[HSE06] β-Ga2O3, vacancy-assisted diffusion of substitutional Sc on Ga sites, q = -3 (remark: r2SCAN's barrier changed by -0.47 eV from the smaller supercell to the larger, so it may not be converged in the cell's size; r2SCAN's value in the smaller cell, where this and the later corrections are taken, differs from the larger cell's by 0.47 eV; this method missed its lab check): diffusion barrier along [0 1 0] = 1.92 eV